Calculated properties

r2SCAN with spin-orbit coupling, self-consistent gives CoPt4 (No. 139) a self-consistent anisotropy constant K in r2SCAN of 0.94 MJ/m³ and a self-consistent anisotropy energy per magnetic atom in r2SCAN of 0.426 meV.